1. Cs3Ca2NpSe6 [C2/m]: HSE06 calculated min. direct gap 1.57 eV